DFT results

Calculations on CeF₆NiRb (P3̄1c) with r2SCAN+U shifted to the HSE06 gap yield a n(0) of 1.42, an ε∞ of 2.02, an index of refraction at 589 nm of 1.43, a Δn(λ → ∞) of 0.028, an optical birefringence at 589 nm of 0.029 and a νd of 84.
Calculations on AuF₆Ru (R3̄) with r2SCAN shifted to the HSE06 gap yield a n(0) of 3.01, an ε∞ of 9.03, an index of refraction at 589 nm of 0.91, a Δn(λ → ∞) of 0.303, an optical birefringence at 589 nm of 0.632 and a direct absorption onset at α = 1 μm⁻¹ of 1.04 eV.
Calculations on BiO₈PRb₂W (Ibca) with r2SCAN shifted to the HSE06 gap + spin-orbit coupling yield a n(0) of 1.80, an ε∞ of 3.26, an index of refraction at 589 nm of 1.84, a Δn(λ → ∞) of 0.040, an optical birefringence at 589 nm of 0.043 and a νd of 31.
Calculations on ILaN₂Th (P2₁/m) with r2SCAN+rVV10 shifted to the HSE06 gap yield a n(0) of 2.35, an ε∞ of 5.53, an index of refraction at 589 nm of 2.46, a Δn(λ → ∞) of 0.137, an optical birefringence at 589 nm of 0.164 and a νd of 16.
Calculations on Mg2(AsO4)F (Cc) with r2SCAN shifted to the HSE06 gap yield a n(0) of 1.62, an ε∞ of 2.63, an index of refraction at 589 nm of 1.64, a Δn(λ → ∞) of 0.018, an optical birefringence at 589 nm of 0.018 and a νd of 64.
With r2SCAN+rVV10 shifted to the HSE06 gap, we obtain for KAuCl₄ (potassium tetrachloroaurate) (P2₁/c) a n(0) of 1.95, an ε∞ of 3.79, an index of refraction at 589 nm of 2.05, a Δn(λ → ∞) of 0.274, an optical birefringence at 589 nm of 0.337 and a direct absorption onset at α = 1 μm⁻¹ of 3.01 eV.
Calculations on F₆InSb (C2/m) with r2SCAN shifted to the HSE06 gap yield a n(0) of 1.60, an ε∞ of 2.57, an index of refraction at 589 nm of 1.64, a Δn(λ → ∞) of 0.008, an optical birefringence at 589 nm of 0.010 and a νd of 23.
Calculations on CsPaUO6 (Imma) with r2SCAN shifted to the HSE06 gap yield a n(0) of 1.93, an ε∞ of 3.73, an index of refraction at 589 nm of 1.98, a Δn(λ → ∞) of 0.006, an optical birefringence at 589 nm of 0.003 and a νd of 25.
Calculations on C₁₅H₂₂N₂ (P2₁) with r2SCAN+rVV10 shifted to the HSE06 gap yield a n(0) of 1.68, an ε∞ of 2.83, an index of refraction at 589 nm of 1.72, a Δn(λ → ∞) of 0.036, an optical birefringence at 589 nm of 0.047 and a νd of 25.
Calculations on F₅GeHg (P1̄) with r2SCAN+rVV10 shifted to the HSE06 gap yield a n(0) of 1.67, an ε∞ of 2.79, an index of refraction at 589 nm of 1.71, a Δn(λ → ∞) of 0.211, an optical birefringence at 589 nm of 0.272 and a νd of 20.
Calculations on N₂OTaY (Pnma) with r2SCAN shifted to the HSE06 gap yield a n(0) of 2.85, an ε∞ of 8.11, an index of refraction at 589 nm of 3.29, a Δn(λ → ∞) of 0.580, an optical birefringence at 589 nm of 1.206 and a direct absorption onset at α = 1 μm⁻¹ of 2.13 eV.
Calculations on AgF₇In₂ (R3̄m) with r2SCAN shifted to the HSE06 gap yield a n(0) of 1.59, an ε∞ of 2.52, an index of refraction at 589 nm of 1.60, a Δn(λ → ∞) of 0.008, an optical birefringence at 589 nm of 0.008 and a direct absorption onset at α = 1 μm⁻¹ of 3.74 eV.
With r2SCAN+rVV10 shifted to the HSE06 gap, we obtain for CeP₂Se₆ (P4₂/m) a n(0) of 2.89, an ε∞ of 8.35, an index of refraction at 589 nm of 2.28, a Δn(λ → ∞) of 0.365, an optical birefringence at 589 nm of 0.355 and a direct absorption onset at α = 1 μm⁻¹ of 1.44 eV.
Calculations on C₁₄H₂₂Cu₃O₁₆S₂ (P1̄) with r2SCAN+rVV10 shifted to the HSE06 gap yield a n(0) of 1.65, an ε∞ of 2.71, an index of refraction at 589 nm of 1.67, a Δn(λ → ∞) of 0.172, an optical birefringence at 589 nm of 0.191 and a νd of 34.
With r2SCAN+rVV10 shifted to the HSE06 gap, we obtain for CsCuLa₂S₃Se (Cmcm) a n(0) of 2.39, an ε∞ of 5.69, an index of refraction at 589 nm of 2.56, a Δn(λ → ∞) of 0.141, an optical birefringence at 589 nm of 0.237 and a direct absorption onset at α = 1 μm⁻¹ of 3.14 eV.
With r2SCAN+rVV10 shifted to the HSE06 gap, we obtain for GaH₈LiN₄ (P2₁/c) a n(0) of 1.63, an ε∞ of 2.66, an index of refraction at 589 nm of 1.65, a Δn(λ → ∞) of 0.030, an optical birefringence at 589 nm of 0.035 and a νd of 46.
Calculations on CrO₆SnSr₂ (C2/m) with r2SCAN+U shifted to the HSE06 gap yield a n(0) of 2.12, an ε∞ of 4.49, an index of refraction at 589 nm of 2.23, a Δn(λ → ∞) of 0.166, an optical birefringence at 589 nm of 0.245 and a direct absorption onset at α = 1 μm⁻¹ of 2.38 eV.
Calculations on C11H14Cl3NO6 (P21) with r2SCAN+rVV10 shifted to the HSE06 gap yield a n(0) of 1.63, an ε∞ of 2.64, an index of refraction at 589 nm of 1.64, a Δn(λ → ∞) of 0.053, an optical birefringence at 589 nm of 0.056 and a νd of 55.
With r2SCAN+rVV10 shifted to the HSE06 gap, we obtain for K₂PbSSe (P2₁/m) a n(0) of 2.29, an ε∞ of 5.26, an index of refraction at 589 nm of 2.74, a Δn(λ → ∞) of 0.282, an optical birefringence at 589 nm of 0.562 and a direct absorption onset at α = 1 μm⁻¹ of 2.00 eV.
With r2SCAN shifted to the HSE06 gap, we obtain for F₆Fr₂TlYb (Fm3̄m) a n(0) of 1.54, an ε∞ of 2.37, an index of refraction at 589 nm of 1.55, a νd of 78, a direct absorption onset at α = 1 μm⁻¹ of 4.77 eV and a computed blueshift of the absorption onset from the bandgap of 0.05 eV.
Calculations on Ag₃KP₂Rb₂ (R3̄m) with r2SCAN+rVV10 shifted to the HSE06 gap yield a n(0) of 2.63, an ε∞ of 6.90, an index of refraction at 589 nm of 3.29, a Δn(λ → ∞) of 0.138, an optical birefringence at 589 nm of 0.623 and a direct absorption onset at α = 1 μm⁻¹ of 2.03 eV.
Calculations on Br₅CuRb₃ (Ibam) with r2SCAN+rVV10 shifted to the HSE06 gap yield a n(0) of 1.81, an ε∞ of 3.27, an index of refraction at 589 nm of 1.71, a Δn(λ → ∞) of 0.073, an optical birefringence at 589 nm of 0.243 and a direct absorption onset at α = 1 μm⁻¹ of 1.68 eV.
Calculations on Ba2BiCl (R-3m) with r2SCAN+rVV10 shifted to the HSE06 gap yield a n(0) of 2.66, an ε∞ of 7.10, an index of refraction at 589 nm of 3.08, a Δn(λ → ∞) of 0.034, an optical birefringence at 589 nm of 0.306 and a direct absorption onset at α = 1 μm⁻¹ of 1.43 eV.
Calculations on O₁₂P₃Sb₂ (R3̄) with r2SCAN shifted to the HSE06 gap yield a n(0) of 1.75, an ε∞ of 3.06, an index of refraction at 589 nm of 1.80, a Δn(λ → ∞) of 0.001, an optical birefringence at 589 nm of 0.002 and a direct absorption onset at α = 1 μm⁻¹ of 3.11 eV.